DFT results

| Compound | Symmetry | Functional | Remark | Result |
|---|---|---|---|---|
| Cs2CdU3O12 | R-3m | r2SCAN | - | net magnetic moment 1.87 μB per formula unit |
| CsDyS$_2$ | R$\bar{3}$m | r2SCAN+rVV10 | 4f moments left out | net magnetisation per formula unit 0.00 μB |